[r²SCAN] CrNi₇ (space group P-6m2, No. 187): electric field gradient V_zz at Cr = 0.06 ×10²¹ V/m², quadrupole asymmetry parameter for chromium = 0.00, magnitude of the Cr quadrupole coupling constant = 0.235 MHz, highest nuclear quadrupole resonance frequency of chromium = 0.117 MHz
[HSE06] Sc₂Zr₂O₇(110) surface (space group C2/m, No. 12), outermost layer O, subsurface O and Sc, from the bulk band edges: E_vac − E_VBM = 8.49 eV
[PET-OMat-S (machine-learned potential)] Mo₂IrCo₂Pt₃ (space group Pmm2, No. 25): bulk modulus B = 244 GPa
[r²SCAN] ordered CdTe₀.₇₅Se₀.₂₅ (space group Pmm2, No. 25): electron-phonon contribution to the band gap temperature coefficient at 300 K (fixed lattice) = -0.31 meV/K, band gap ZPR at fixed lattice parameters = -38 meV, vibrational correction to the static bandgap at 300 K without lattice expansion = -115 meV
[r²SCAN] CdZnS2 (space group I-42d), (110) surface, ending in S over CdZn: mean tensile surface stress (τ_11 + τ_22)/2 = 0.2 N/m
[r²SCAN] KTaWO₆(001) surface (space group Ima2, No. 46): γ_surf = 0.68 J/m^2
[r²SCAN+rVV10 shifted to the HSE06 gap] CsP₇ (space group Pbcm, No. 57): calculated onset–gap separation (E_onset − E_gap) = 0.80 eV, energy at which direct absorption first reaches 10 per micrometre = 3.27 eV, absorption coefficient at 589 nm from direct transitions = 0.011 per μm, photovoltaic efficiency limit of a 0.5 μm film from direct optical transitions = 8.2 %
[PBEsol] Ti₂Cr₂CN₃(11-20) surface (space group R-3m, No. 166), thickness t = 7.4 Å (remark: doubtful): γ_surf = 2.46 J/m^2
[r²SCAN+rVV10] AlN (10-10) on LuNbO₄ (110): work per unit area to separate the interface into two free surfaces = 2.14 J/m^2, minimum interfacial distance = 1.76 angstrom, interface dipole barrier = 1.65 eV
[r²SCAN] AsTe (space group Fm-3m): G-modulus = 24 GPa, modulus of elasticity in tension = 65 GPa
[PBEsol] CsKTeF₆ (space group P312, No. 149): m_e* = 1.95 m₀
[evGW@r²SCAN] Bi₃SbO₂Te₄ (space group Cm, No. 8), constrained to the Bi₃SbO₂Se₄ lattice: calculated band gap = 0.78 eV
[r²SCAN] TaFe (space group Pm-3m): Re ε_r at 633 nm wavelength = 6.5, ε_2 at 633 nm = 25
[HSE06+D3] YClBr₂ (space group C2/m, No. 12), +2.25% (001) biaxial strain: first-shell Y bond distance (max.) = 2.809 angstrom, (001) out-of-plane strain = -0.830 %
[r²SCAN+U] K₂FeO₃ (space group C2/c, No. 15): m_e* = 3.70 m₀
[r²SCAN] Nb₃Mn₄B₇ (space group Cmcm, No. 63): mean atomic volume = 9.6 Å³/atom
[r²SCAN+rVV10] amorphous 74ZnO–26MgO (mol%) (remark: a learned potential made the glass): mass per unit volume = 4.87 g/cm^3
[r²SCAN] Sc₃AlC₄ (space group Immm, No. 71): Bader partial charge averaged over Sc sites = 1.62 e, Bader partial charge averaged over Al sites = 1.67 e, Bader partial charge averaged over C sites = -1.63 e
[HSE06] LaRu2SiAs (space group I4mm) (remark: without LO-TO splitting): highest-frequency Γ mode without LO–TO splitting = 377 cm-1
[r²SCAN] YbIrIn₅ (space group P4/mmm, No. 123): maximum phonon energy = 22 meV
[r²SCAN] Sr2Pd3SnAs4 (space group P-4m2): minimum Pd–As interatomic distance = 2.50 angstrom, minimum Sn–As interatomic distance = 2.76 angstrom, minimum Sr–As interatomic distance = 3.32 angstrom
[r²SCAN] Hf₂NbB₂ (space group P4/mbm, No. 127): electric field gradient V_zz at Hf = 9.51 ×10²¹ V/m², quadrupole asymmetry parameter for hafnium = 0.66, magnitude of the Hf quadrupole coupling constant = 775 MHz, highest nuclear quadrupole resonance frequency of hafnium = 158 MHz, electric field gradient V_zz at Nb = 7.97 ×10²¹ V/m², quadrupole asymmetry parameter for niobium = 0.00
[vdW-DF2] CaZn2WO6 (space group R3): mean atomic volume = 12.9 Å³/atom
[r²SCAN+rVV10] Rb₂Li₂HfTe₄ (space group C222, No. 21): electron effective mass for density of states calculations = 1.5 m₀, CB effective density of states at 300 K = 4.4e+19 cm⁻³, energy difference between the first and second conduction bands = 0.14 eV, hole mass = 0.71 m₀, m_h* (DOS) = 0.70 m₀, VB effective density of states at 300 K = 1.5e+19 cm⁻³